Simulation summary

tetragonal AsPSn2Sr2 (space group #99)
functional: DFT-r2SCAN
resistivity at 300 K (a): 39 μΩ cm
resistivity at 300 K (c): 200 μΩ cm

YNiP (space group P63/mmc)
functional: DFT-r2SCAN
resistivity at 300 K (a): 24 μΩ cm
resistivity at 300 K (c): 40 μΩ cm